Computed values

We ran r2SCAN+rVV10 on the interface between Ga(010) and Y2O3(110) and found that its spacing is 1.96 Å.
We ran r2SCAN+rVV10 on monoclinic C18H16Br2N4 (space group P2_1/c) and found that its calculated band gap is 1.89 eV.
We ran DFT (PBEsol) on hexagonal CaIr2Al9 (space group P6/mmm) and found that its density of states within about 0.4 eV of the Fermi level is 0.218 states/eV per atom, its shear modulus (Hill average) is 49.64 GPa, its Young's modulus (Hill average) is 125.3 GPa, its elastic constant C11 is 174.8 GPa, its elastic constant C12 is 84.45 GPa and its elastic constant C13 is 50.03 GPa.
When orthorhombic Mg6Pd2Bi (space group Immm) is calculated with r2SCAN meta-GGA, the width of hyperbolic range is 0.00 eV and the mean interband ε2 from 800 to 2500 nm is 54.